Simulation summary

When a (001)-oriented surface of ScInZnSe₃ [P2₁/m] (9.7-Å-thick slab) is calculated with r²SCAN, the average distance from each atom to its closest neighbor is 2.618 Å, the vertical distance between the film's topmost and bottommost nuclei is 7.719 Å and the minimum interatomic distance is 2.414 Å. When Pb₃ZnSTe₃ [R3m] (with the lattice vectors of Hg₃ZnSTe₃) is calculated with PBEsol, the average distance from each atom to its closest neighbor is 2.578 Å and the mean bond length between the Pb site and its 4 nearest neighbours is 2.899 Å. We ran r²SCAN on Ca3WO6 [P21/c] (+2.25% shear strain between [100] and [010]) and found that its average distance from each atom to its closest neighbor is 2.037 Å, its shortest bond length from Ca to its first coordination sphere is 2.243 Å and its longest Ca–neighbour distance in the first coordination sphere is 2.769 Å. When CrB-type scandium monosilicide ([010] axis strained by -3%, remaining dimensions unchanged) is calculated with r²SCAN, the average distance from each atom to its closest neighbor is 2.549 Å, the shortest bond length from Sc to its first coordination sphere is 2.693 Å and the longest Sc–neighbour distance in the first coordination sphere is 2.902 Å.